First-principles data

crystal  space group  functional  remark  result
w-boron nitride  -  PBE  -  volume of the unit cell (Z = 2) 23.84 Å³
trigonal CoPdNi4  No. 156  r2SCAN  -  unit-cell volume (6 atoms) 68.68 Å³
rhombohedral ordered Sn0.125Si0.375Ge0.5  No. 160  r2SCAN  -  unit cell volume (hexagonal axes) 553.3 Å³; number of atoms in the cell 24
orthorhombic Mn2Fe3Ni7  No. 69  MEAM (force field)  -  cell volume V (48 atoms) 550.7 Å³
tetragonal BaMgAsF  No. 129  PET-MAD-S 1.6 (machine-learned potential)  -  unit cell volume 185.1 Å³; number of formula units Z 2
tetragonal IrPtO4  No. 113  PBE  -  unit cell volume 133.6 Å³; number of formula units Z 2; volume per atom 11.14 Å³
rhombohedral LiBiPb2O6  No. 146  PBEsol  -  cell volume V (hexagonal axes) 419.0 Å³; number of formula units Z 3
monoclinic Ag2AlGaO4  No. 10  HSE06  -  unit cell volume 92.27 Å³; number of atoms in the cell 8; volume per atom 11.53 Å³
trigonal CoNi5O6  No. 164  PBEsol  -  unit-cell volume (Z = 1) 105.6 Å³
BaAg2GaS4  I-42m  vdW-DF3-opt2  -  unit cell volume (Z = 2) 362.6 Å³
rhombohedral Cs2CdSe2O6  No. 166  LDA  -  volume of the conventional unit cell (hexagonal axes, 33 atoms) 586.9 Å³
tetragonal Lu2MoO6  No. 121  PET-MAD-S 1.6 (machine-learned potential)  -  volume of the unit cell (18 atoms) 241.9 Å³; volume per atom 13.44 Å³
Hf2GeSiO8  I-4  PBEsol  -  cell volume V 238.9 Å³; number of formula units Z 2
orthorhombic Y2ScGaN4  No. 69  HSE06  -  unit cell volume (64 atoms) 801.1 Å³
monoclinic erbium monosilicate (Er2SiO5)  No. 15  r2SCAN  -  unit cell volume 779.5 Å³; number of formula units Z 8
RbSr2AsI2  P-3m1  r2SCAN  -  cell volume V 3105 Å³; number of formula units Z 13
jeppeite (potassium hexatitanate)  No. 12  r2SCAN+D3  -  unit cell volume 527.1 Å³; number of atoms in the cell 42
ZrMoS4  P-6m2  vdW-DF2  -  volume of the unit cell 132.8 Å³; number of atoms in the cell 6
Au2IBr  P2/c  r2SCAN+rVV10  -  unit cell volume (16 atoms) 485.1 Å³
trigonal Ti2Nb3Mo4  No. 164  r2SCAN  -  cell volume V (9 atoms) 148.0 Å³
cubic Li2PtIn  No. 216  PBE  -  unit-cell volume 260.1 Å³; number of atoms in the cell 16
orthorhombic Ni5In  No. 65  r2SCAN  doubtful  unit cell volume 143.4 Å³; number of atoms in the cell 12
cubic Sr3InO  No. 221  vdW-DF3-opt2  -  conventional cell volume 137.2 Å³; number of atoms in the cell 5
rhombohedral Sc6S7  No. 148  r2SCAN+rVV10  -  unit cell volume (hexagonal axes) 4441 Å³; number of atoms in the cell 234; volume per atom 18.98 Å³
tetragonal zirconium germanate (ZrGeO4)  No. 141  r2SCAN  -  unit cell volume 282.7 Å³; number of atoms in the cell 24; volume per atom 11.78 Å³
antifluorite sodium sulphide  No. 225  optB88-vdW  -  unit cell volume (Z = 4) 276.5 Å³
tetragonal CuMg2GaTe4  No. 121  vdW-DF-cx  -  unit cell volume 491.5 Å³; number of atoms in the cell 16
trigonal CaCd2As2  No. 164  PET-MAD-S 1.6 (machine-learned potential)  -  cell volume V (Z = 1) 121.0 Å³
cubic LaTiO3  Pm-3m  SevenNet-0 (machine-learned potential)  -  cell volume V (Z = 1) 62.01 Å³
rhombohedral B2CS  No. 160  PET-MAD-S 1.6 (machine-learned potential)  -  cell volume (hexagonal axes) 109.0 Å³; number of formula units Z 3
tetragonal NiAgTe  No. 129  r2SCAN  -  unit-cell volume 111.9 Å³; number of formula units Z 2
trigonal Cu3Pt2Ni  No. 156  HSE06  -  unit cell volume 79.76 Å³; number of atoms in the cell 6